Computed values

r²SCAN predicts that CaFeRhP2 in I-4m2 has a volume of the conventional unit cell of 155.2 Å³ and a number of formula units Z of 2.
r²SCAN gives Cs2Ba(O2)2 in I-42d a conventional cell volume (28 atoms) of 647.6 Å³.
rev-vdW-DF2 gives Sb7(AsF6)F34 in P-1 a volume of the unit cell (Z = 1) of 705.1 Å³.
r²SCAN predicts that Co4GeSi3 in R3 has a volume of the conventional unit cell (hexagonal axes) of 261.3 Å³ and a number of formula units Z of 3.
r²SCAN gives ordered PbS0.8Se0.2 in R-3m a conventional cell volume (hexagonal axes) of 815.8 Å³ and a number of atoms in the cell of 30.
SevenNet-l3i5 (machine-learned potential) predicts that AuCd2 in Fm-3m has a conventional cell volume of 293.3 Å³ and a number of atoms in the cell of 12.
MACE-MPA-0 (machine-learned potential) gives TiVO4 in P21/m a volume of the conventional unit cell of 203.6 Å³, a number of formula units Z of 2 and a volume per atom of 16.96 Å³.
r²SCAN gives MgPd3B in Pm-3m a unit cell volume (Z = 1) of 71.80 Å³.